Simulation summary

With r2SCAN+rVV10 with HSE06 band edges, we obtain for orthorhombic CdP₂(100)/hexagonal ZnO(101̄0), lattice match 2 a barrier height for holes going from the film to the substrate of 1.74 eV and a barrier height for electrons going from the substrate to the film of 1.34 eV.